crystal	space group	system	functional	remark	result
hcp Mg	-	-	DFT-LDA	-	average DOS within approximately ±0.2 eV of the Fermi level 0.432 states/eV per atom; polarization-averaged intraband plasma energy 7.872 eV; basal-plane Drude plasma energy ħω_p 7.651 eV; Drude ħω_p (c-axis component) 8.296 eV; direction-averaged ρλ 9.320 10⁻¹⁶ Ω m²; basal-plane ρλ 9.694 10⁻¹⁶ Ω m²
BaZn2P2	I4/mmm	-	r²SCAN+rVV10	-	theoretical density 5.23 g/cc; energy above the convex hull of competing phases 25 meV atom⁻¹; cohesive energy 3.36 eV atom⁻¹
Ga2NP	P3m1	-	GGA-PBE	-	a 3.558 Å; cell parameter along the c axis 17.64 Å; theoretical density 4.752 g/cc; mean distance to the closest neighbouring atom 2.099 Å
Cs2GeI4Cl2	I4/mmm	-	r²SCAN+rVV10	-	net magnetic moment μ 0.00 Bohr magnetons per atom
NiCu3	Pm-3m	on the lattice of PtCu3	r²SCAN	doubtful	average DOS within approximately ±0.2 eV of the Fermi level 0.560 states/eV per atom; Fermi velocity averaged over the Fermi surface 4.097 10⁵ m/s
SrCAs2	R-3m	-	PBE0@PBE	-	calculated band gap 1.92 eV
Zr3ScS6	C2/m	-	r²SCAN	-	formation energy from the elements -1.94 eV atom⁻¹
K2Li2Be3F10	Fdd2	-	r²SCAN+rVV10	-	V/N 12.9 A^3/atom